| Compound | Space group | Functional | Result | experiment |
|---|---|---|---|---|
| TaMo$_3$ | Imma | r²SCAN | energy above the hull (EAH) 1 meV/atom; cohesive energy 6.35 eV/atom; electronic DOS g(E$_F$) 0.40 per eV per atom; band value of the electronic specific heat coefficient 3.76 mJ/(mol K²); calculated density 12.05 g/cm³; energy of formation including the spin-orbit interaction -0.142 eV/atom | - |
| ordered IrGa$_{0.5}$Al$_{0.5}$ | Fm$\bar{3}$m | r²SCAN | energy above the hull (EAH) 16 meV/atom; cohesive energy 5.89 eV/atom; electronic DOS g(E$_F$) 0.24 per eV per atom; band value of the electronic specific heat coefficient 1.12 mJ/(mol K²); calculated density 14.67 g/cm³; energy of formation including the spin-orbit interaction -0.695 eV/atom | - |
| PbTiSbO$_6$ | P$\bar{3}$1c | r²SCAN | energy above the hull (EAH) 78 meV/atom; cohesive energy 4.98 eV/atom; electronic DOS g(E$_F$) 0.30 per eV per atom; band value of the electronic specific heat coefficient 6.30 mJ/(mol K²); calculated density 6.72 g/cm³; energy of formation including the spin-orbit interaction -1.928 eV/atom | - |
| Pd$_3$Bi$_2$Se$_2$ | C2/m | r²SCAN | energy above the hull (EAH) 0.0 meV/atom; cohesive energy 3.51 eV/atom; electronic DOS g(E$_F$) 0.28 per eV per atom; band value of the electronic specific heat coefficient 4.69 mJ/(mol K²); calculated density 9.52 g/cm³; energy of formation including the spin-orbit interaction -0.345 eV/atom | - |
| La$_2$Rh$_2$Bi | P4/mbm | r²SCAN | energy above the hull (EAH) 135 meV/atom; cohesive energy 5.03 eV/atom; electronic DOS g(E$_F$) 0.55 per eV per atom; band value of the electronic specific heat coefficient 6.50 mJ/(mol K²); calculated density 9.62 g/cm³; energy of formation including the spin-orbit interaction -0.812 eV/atom | - |
| Pd8Ga2Si | C2/m | r²SCAN | energy above the hull (EAH) 36 meV/atom; cohesive energy 4.47 eV/atom; electronic DOS g(E$_F$) 0.32 per eV per atom; band value of the electronic specific heat coefficient 8.4 mJ/(mol K²); calculated density 10.32 g/cm³ | - |
| CaY$_5$Ru$_4$ | P4/mmm | r²SCAN | energy above the hull (EAH) 28 meV/atom; cohesive energy 5.05 eV/atom; electronic DOS g(E$_F$) 0.56 per eV per atom; band value of the electronic specific heat coefficient 13.1 mJ/(mol K²); calculated density 6.43 g/cm³ | - |
| FrPbSb | C2/m | r²SCAN+rVV10 | energy above the hull (EAH) 0.0 meV/atom; electronic DOS g(E$_F$) 0.12 per eV per atom; band value of the electronic specific heat coefficient 0.84 mJ/(mol K²); calculated density 7.12 g/cm³; energy of formation including the spin-orbit interaction -0.422 eV/atom | - |
| Au$_8$Zn$_2$Al | C2/m | r²SCAN | energy above the hull (EAH) 15 meV/atom; cohesive energy 3.27 eV/atom; electronic DOS g(E$_F$) 0.27 per eV per atom; band value of the electronic specific heat coefficient 7.2 mJ/(mol K²); calculated density 15.46 g/cm³; energy of formation including the spin-orbit interaction -0.190 eV/atom | - |
| ScAgGa | P6$_3$/mmc | r²SCAN | energy above the hull (EAH) 28 meV/atom; cohesive energy 3.69 eV/atom; electronic DOS g(E$_F$) 0.59 per eV per atom; band value of the electronic specific heat coefficient 4.14 mJ/(mol K²); calculated density 6.70 g/cm³ | - |
| YAuTe$_2$ | Imm2 | r²SCAN+rVV10 | energy above the hull (EAH) 121 meV/atom; cohesive energy 4.24 eV/atom; electronic DOS g(E$_F$) 0.16 per eV per atom; band value of the electronic specific heat coefficient 1.52 mJ/(mol K²); calculated density 7.69 g/cm³; energy of formation including the spin-orbit interaction -0.938 eV/atom | - |
| ScZr$_2$Mn$_9$ | C2 | r²SCAN | energy above the hull (EAH) 54 meV/atom; cohesive energy 3.78 eV/atom; electronic DOS g(E$_F$) 0.64 per eV per atom; band value of the electronic specific heat coefficient 18.2 mJ/(mol K²); calculated density 6.06 g/cm³ | - |
| Ba$_7$Au$_4$P | Cm | r²SCAN | energy above the hull (EAH) 44 meV/atom; cohesive energy 3.37 eV/atom; electronic DOS g(E$_F$) 0.74 per eV per atom; band value of the electronic specific heat coefficient 20.9 mJ/(mol K²); calculated density 6.12 g/cm³; energy of formation including the spin-orbit interaction -0.753 eV/atom | - |
| SrMgGe | P$\bar{6}$2m | r²SCAN | energy above the hull (EAH) 52 meV/atom; cohesive energy 3.05 eV/atom; electronic DOS g(E$_F$) 0.015 per eV per atom; band value of the electronic specific heat coefficient 0.09 mJ/(mol K²); calculated density 3.95 g/cm³ | - |
| Ta$_6$MnFe | I4/mmm | r²SCAN | energy above the hull (EAH) 54 meV/atom; cohesive energy 6.96 eV/atom; electronic DOS g(E$_F$) 0.55 per eV per atom; band value of the electronic specific heat coefficient 10.32 mJ/(mol K²); calculated density 15.32 g/cm³; energy of formation including the spin-orbit interaction -0.017 eV/atom | - |
| La4Cu3Sb8 | I-42m | r²SCAN+rVV10 | energy above the hull (EAH) 0.0 meV/atom; cohesive energy 4.33 eV/atom; electronic DOS g(E$_F$) 0.34 per eV per atom; band value of the electronic specific heat coefficient 12.2 mJ/(mol K²); calculated density 7.29 g/cm³; energy of formation including the spin-orbit interaction -0.890 eV/atom | - |
| Ni6SnS2 | I4mm | r²SCAN | energy above the hull (EAH) 41 meV/atom; cohesive energy 4.38 eV/atom; electronic DOS g(E$_F$) 0.55 per eV per atom; band value of the electronic specific heat coefficient 11.70 mJ/(mol K²); calculated density 7.56 g/cm³; energy of formation including the spin-orbit interaction -0.258 eV/atom | Ni6SnS2 (butianite, tetragonal, I4/mmm): density 7.353 g/cm³ (X-ray density) |
| MnCoNiSi | F-43m | r²SCAN | energy above the hull (EAH) 43 meV/atom; cohesive energy 4.78 eV/atom; electronic DOS g(E$_F$) 0.34 per eV per atom; band value of the electronic specific heat coefficient 3.20 mJ/(mol K²); calculated density 7.30 g/cm³ | - |
| ZrNiRhIr | Pmmm | r²SCAN | energy above the hull (EAH) 16 meV/atom; cohesive energy 6.38 eV/atom; electronic DOS g(E$_F$) 0.80 per eV per atom; band value of the electronic specific heat coefficient 7.56 mJ/(mol K²); calculated density 12.65 g/cm³; energy of formation including the spin-orbit interaction -0.648 eV/atom | - |
| VCr | Pm$\bar{3}$m | r²SCAN | energy above the hull (EAH) 29 meV/atom; cohesive energy 4.05 eV/atom; electronic DOS g(E$_F$) 0.96 per eV per atom; band value of the electronic specific heat coefficient 4.54 mJ/(mol K²); calculated density 6.70 g/cm³ | - |
| CaRuIrGe$_2$ | I$\bar{4}$m2 | r²SCAN | energy above the hull (EAH) 0.0 meV/atom; cohesive energy 5.32 eV/atom; electronic DOS g(E$_F$) 0.48 per eV per atom; band value of the electronic specific heat coefficient 5.60 mJ/(mol K²); calculated density 8.83 g/cm³; energy of formation including the spin-orbit interaction -0.662 eV/atom | - |
| AuZn$_6$Ga$_{12}$ | R$\bar{3}$ | r²SCAN | energy above the hull (EAH) 70 meV/atom; cohesive energy 2.41 eV/atom; electronic DOS g(E$_F$) 0.27 per eV per atom; band value of the electronic specific heat coefficient 12.0 mJ/(mol K²); calculated density 7.06 g/cm³; energy of formation including the spin-orbit interaction 0.030 eV/atom | - |
| TbFe5P3 | No. 62 | r²SCAN | energy above the hull (EAH) 16 meV/atom; electronic DOS g(E$_F$) 0.46 per eV per atom; band value of the electronic specific heat coefficient 9.81 mJ/(mol K²); calculated density 7.35 g/cm³; non-4f contribution to the total magnetic moment 0.00 μB per formula unit | - |
| LaScPd2Zn2 | P-3m1 | r²SCAN | energy above the hull (EAH) 27 meV/atom; cohesive energy 3.89 eV/atom; electronic DOS g(E$_F$) 0.77 per eV per atom; band value of the electronic specific heat coefficient 10.92 mJ/(mol K²); calculated density 7.37 g/cm³ | - |